rhombohedral LaN$_{3}$W
functional: Boltzmann equation in r²SCAN
off-diagonal fraction κ$_{OD}$/κ$_{L}$ at 300 K (BTE, r2SCAN): 6.54 %
ratio of maximum to minimum directional lattice thermal conductivity at 300 K from the Boltzmann transport equation with the r2SCAN functional: 1.13
minimum over directions of the lattice thermal conductivity κ$_{l}$ at 300 K from r2SCAN Boltzmann transport: 6.92 W/m·K
mean relative phonon linewidth at 300 K (BTE, r2SCAN): 1.85 %
κ$_{l}$,avg (300 K, phonon BTE, r2SCAN): 7.51 W/m·K